First-principles data

Crystal; Theory; Work of separation [J/m²]; Shortest nearest-neighbor distance across the interface [Å]; Interface dipole Δ [eV]
rhombohedral NaTmS₂(101̄4) on orthorhombic Rb₂S₃(010); r2SCAN+rVV10; 0.67; 2.88; 1.99